Computed values

Ni2Se3 [Cmcm] by r²SCAN+rVV10 → cell volume V 405.2 Å³, number of formula units Z 4
LiU₆Be₂ [#191] by DFT (r2SCAN) → cell volume V (9 atoms) 143.5 Å³, volume per atom 15.95 Å³
BaSr2La [P4/mmm] by BLYP (remark: doubtful: it relaxed to a cell whose proportions differ from the given one's by over 8%) → cell volume V 200.6 Å³, number of formula units Z 1
Na2IrO3 [C2/m] by optB86b-vdW → cell volume V 272.9 Å³, number of atoms in the cell 24
LaYHf₂O₇ [#74] by SevenNet-l3i5 (machine-learned potential) → cell volume V 607.5 Å³, number of atoms in the cell 44
GaAl₂BP₄ [#6] by GFN1-xTB (tight binding) → cell volume V (Z = 2) 307.5 Å³, volume per atom 19.22 Å³
Sc₆Zn₂HgAl₃ [#65] by r²SCAN+SOC → cell volume V (Z = 2) 464.9 Å³
Li₂Se₂ [#2] by r²SCAN+rVV10 → cell volume V 82.88 Å³, number of atoms in the cell 4, volume per atom 20.72 Å³
MgTi₂O₄ [#227] by DFT (PBEsol) → cell volume V 598.4 Å³, number of atoms in the cell 56, volume per atom 10.69 Å³
cubic PbVO₃ by SCAN (remark: doubtful) → cell volume V 57.65 Å³, number of atoms in the cell 5
La₃Au₃Al₄Ga₂ [#8] by PET-OMat-S (machine-learned potential) → cell volume V (Z = 2) 541.8 Å³
double hexagonal close-packed FeH by DFT (r2SCAN) → cell volume V (8 atoms) 54.80 Å³, volume per atom 6.850 Å³
ordered In₀.₈Ga₀.₂As₀.₆P₀.₄ [#44] by MACE-MPA-0 (machine-learned potential) → cell volume V 432.3 Å³, number of atoms in the cell 20
BaAcAl₄H [#156] by DFT (r2SCAN) → cell volume V 177.6 Å³, number of atoms in the cell 7
LiHf₅ [#189] by SevenNet-0 (machine-learned potential) → cell volume V (6 atoms) 126.2 Å³
Ca₂AlGaAs₂O₂ [#8] by MACE-MPA-0+D3(BJ) (machine-learned potential) → cell volume V 588.6 Å³, number of formula units Z 4, volume per atom 18.40 Å³
Ba₂GaVO₆ [#225] by DFT (PBEsol) → cell volume V (Z = 4) 484.6 Å³
CdZnSSe [R3m] by MACE-MPA-0 (machine-learned potential) → cell volume V (hexagonal axes, 24 atoms) 598.4 Å³, volume per atom 24.94 Å³
Ti3InO [Cmcm] by DFT (r2SCAN) → cell volume V 297.4 Å³, number of atoms in the cell 20
C15 Laves phase TaV₂ by vdW-DF3-opt1 → cell volume V 351.3 Å³, number of formula units Z 8
V₃Zn₆AlGa₂ [#12] by DFT (PBEsol) → cell volume V 324.2 Å³, number of formula units Z 2
PtGe2 [Pnnm] by DFT (PBEsol) → cell volume V 104.6 Å³, number of formula units Z 2
Ga₃SnCN₃ [#6] by DFT (r2SCAN) → cell volume V (8 atoms) 100.7 Å³, volume per atom 12.58 Å³
Cs2AgMoCl6 [R3] by r²SCAN+U+rVV10 → cell volume V (hexagonal axes, 90 atoms) 2558 Å³